DFT results

When the Cu3Zn (110) surface [#47] (d_slab = 8.4 Å) is calculated with MACE-MPA-0 (machine-learned potential), the surface energy is 1.05 J/m².